formula  symmetry  method  remark  result
PbBrCl  P21/m  r²SCAN+rVV10  -  unit-cell volume (6 atoms) 184.1 Å³
orthorhombic RuRhCo  Pmm2  PBEsol  -  unit-cell volume 74.96 Å³; number of formula units Z 2
monoclinic VB$_4$  C2/m  r²SCAN  -  unit-cell volume 78.29 Å³; number of formula units Z 2
monoclinic TiPtNi$_2$Si$_4$  Pm  LDA  -  unit-cell volume (8 atoms) 106.4 Å³; volume per atom 13.30 Å³
orthorhombic Fe$_7$Zn$_5$C$_3$  Pmma  PBE  -  unit-cell volume (Z = 2) 322.2 Å³
monoclinic TeI$_2$  C2/m  r²SCAN+rVV10  -  unit-cell volume (Z = 2) 238.3 Å³
monoclinic Fe$_2$As$_2$O$_7$  C2/m  CHGNet 0.3.0 (machine-learned potential)  doubtful: it relaxed to a cell whose proportions differ from the given one's by over 8%  unit-cell volume (22 atoms) 279.5 Å³
kesterite Cu$_2$ZnSnSe$_4$  I$\bar{4}$  PBE  -  unit-cell volume (16 atoms) 383.8 Å³